We ran r²SCAN+rVV10 on Ni5GeGa (space group P4/mmm) and found that its formation energy is -0.15 eV per atom. We ran DFT-r2SCAN on Cu 2p core electrons in Cu2SrO2 (space group I4_1/amd, No. 141) (reference: copper, in space group 225) and found that its binding energy from the valence band top is 932.53 eV, its binding energy shift is -0.17 eV, its initial state part of the shift is -1.21 eV and its screening part of the shift is 1.04 eV. When FeLa2Ge3 (space group Fmmm, No. 69) is calculated with DFT-r2SCAN, the nearest neighbours (Fe–Ge) is 2.35 Å and the nearest neighbours (La–Ge) is 3.26 Å. We ran DFT-r2SCAN on SnRh4ZrMg2 (space group P4/mmm, No. 123) and found that its bulk modulus is 164 GPa.